[r²SCAN] Pt3Cu4Ag in Pmmm (remark: with spin-orbit coupling): E_hull (compound itself excluded from the hull) = 85 meV atom⁻¹
[r2SCAN+U] Cu5ZnPt2O8 in Immm: E_hull (compound itself excluded from the hull) = 20 meV atom⁻¹